DFT results

## manganese telluride (#194)
PET-OMat-S (machine-learned potential) results
remark: not the ground state
unit-cell volume: 93.02 Å³
number of atoms in the cell: 4

## Ga2B3N3P2 (#119)
PBEsol results
remark: doubtful: it relaxed to a cell whose proportions differ from the given one's by over 8%
cell volume V: 200.2 Å³
number of atoms in the cell: 20

## body-centered tetragonal indium
r2SCAN results
unit cell volume: 53.05 Å³
number of atoms in the cell: 2
volume per atom: 26.53 Å³

## ordered GeTe0.5Se0.5 (#26)
r2SCAN+D4 results
cell volume V: 211.4 Å³
number of atoms in the cell: 8